Simulation summary

Compound & Symmetry & Theory & Remark & Lattice parameter a [Å] & Unit-cell parameter b [Å] \\
\hline
SrCu$_2$Si$_2$ & Fmmm & DFT-PBEsol & doubtful: the k-mesh, or the interpolation on it, may be too coarse & 5.853 & 5.866 \\